First-principles data

Task: estimate the DFT-r2SCAN result for Na2Te4O9 (P-1).
Answer: magnetic moment 0.00 μB/formula unit

Q: What does DFT-r2SCAN give for Ca₃FeO₄ (Cm, #8) (remark: the magnetic order is undecided)?
A: The magnetic moment is 0.00 μB/formula unit.

Q: What does DFT (LDA) give for NbCo₅ (Cmmm, #65)?
A: The magnetic moment is 4.47 μB/formula unit.

Task: estimate the DFT-HSE06 result for RuSF (P3m1, #156) (remark: another spin order may be lower).
Answer: magnetic moment 1.00 μB/formula unit

Q: What does r2SCAN+rVV10 give for EuIn₃₀SnAs₃₂ (P4̄3m, #215) (remark: the magnetic order is undecided)?
A: The magnetic moment is 6.80 μB/formula unit.

Task: estimate the DFT-r2SCAN result for VMoCl₆ (P3̄1m, #162) (remark: another spin order may be lower).
Answer: magnetic moment 4.98 μB/formula unit

Task: estimate the r2SCAN+U result for KFeGaF6 (C2/c).
Answer: magnetic moment 4.00 μB/formula unit

Q: What does DFT-r2SCAN give for HoAlO₃ perovskite (remark: 4f moments left out)?
A: The magnetic moment is 0.00 μB/formula unit.

Q: What does r2SCAN+U give for Sr2YMoO6 (P21/c)?
A: The magnetic moment is 1.0 μB/formula unit.

Q: What does DFT-PBE give for Ni4Ga3Al (R3)?
A: The magnetic moment is 0.00 μB/formula unit.

Q: What does DFT-r2SCAN give for CaTeO₃ (P2₁, #4)?
A: The magnetic moment is 0.00 μB/formula unit.

Q: What does DFT-r2SCAN give for KSn₂ (P6₃/mmc, #194)?
A: The magnetic moment is 0.00 μB/formula unit.

Task: estimate the DFT-PBEsol result for YZr₃N₄ (Pm3̄m, #221).
Answer: magnetic moment 0.00 μB/formula unit

Q: What does DFT-r2SCAN give for WB₄ (P6₃/mmc, #194)?
A: The magnetic moment is 0.00 μB/formula unit.

Q: What does r2SCAN+rVV10 give for LiMn₃S₄F₂ (P3̄m1, #164)?
A: The magnetic moment is 12.0 μB/formula unit.

Task: estimate the DFT-r2SCAN result for Cs₄GeO₄ (P1̄, #2).
Answer: magnetic moment 0.00 μB/formula unit